{"formula": "Ba2 H2 Se1", "sg": "I4/mmm", "xc": "DFT-PBEsol", "unit cell volume (10 atoms) [Å³]": 231.5}
{"formula": "AlPSiS", "sg": "P3m1", "xc": "rev-vdW-DF2", "unit cell volume (Z = 1) [Å³]": 85.37}
{"formula": "distrontium cuprate", "sg": "Immm", "xc": "DFT-PBEsol", "unit cell volume [Å³]": 170.3, "number of formula units Z": 2}
{"formula": "Ca1 K1 O6 Ta1 Zr1", "sg": "F4̄3m", "xc": "AM05", "unit cell volume (40 atoms) [Å³]": 529.8, "volume per atom [Å³]": 13.24}
{"formula": "Bi2 Li3 Pd2", "sg": "R3m", "xc": "DFT-PBEsol", "unit cell volume (hexagonal axes, 21 atoms) [Å³]": 388.5, "volume per atom [Å³]": 18.50}
{"formula": "Nb3Ga2", "sg": "P4/mbm", "xc": "DFT-PBE", "unit cell volume (10 atoms) [Å³]": 169.6}
{"formula": "Ba3 Hf1 O5", "sg": "P4/nmm", "xc": "DFT-r2SCAN", "unit cell volume [Å³]": 1292, "number of formula units Z": 8}
{"formula": "Al1 In1 Li2 S2 Se2", "sg": "C2", "xc": "vdW-DF2", "unit cell volume (16 atoms) [Å³]": 395.2, "volume per atom [Å³]": 24.70}
{"formula": "zirconium monoboride", "sg": "Cmcm", "xc": "DFT-r2SCAN", "unit cell volume [Å³]": 108.5, "number of atoms in the cell": 8}
{"formula": "Fe1 Mn1 Ni5 Pt1", "sg": "Pmmm", "xc": "DFT-PBEsol", "unit cell volume (8 atoms) [Å³]": 91.31}
{"formula": "β-selenium tetrachloride", "xc": "PET-OMATPES (a learned potential that was trained on r2SCAN), at its own relaxed structure and not DFT's", "unit cell volume (80 atoms) [Å³]": 2267}
{"formula": "ZrVSi", "sg": "P4/nmm", "xc": "OFR2", "unit cell volume (Z = 2) [Å³]": 96.49, "volume per atom [Å³]": 16.08}